Computed values

Pr2B5 (C2/c) by DFT-r2SCAN → energy above hull 0.0 meV/atom, states at Fermi level 0.26 per eV per atom, unenhanced Sommerfeld coefficient 4.34 mJ/(mol K²), density 5.70 g/cm³, net moment without 4f moments 0.27 μB per formula unit
CsMn(CN)3 (Fm-3m) by DFT-r2SCAN → energy above hull 95 meV/atom, cohesive energy 5.38 eV/atom, states at Fermi level 0.20 per eV per atom, unenhanced Sommerfeld coefficient 3.68 mJ/(mol K²), density 3.48 g/cm³